Simulation summary

Calculations on Ca2ScTaO6 [P4/mmm, tetragonal] with SOGGA yield a conduction-band effective mass of 0.56 mₑ.

Calculations on K2NaUTe4 [P2/m, monoclinic] with r2SCAN+rVV10 yield a conduction-band effective mass of 3.40 mₑ.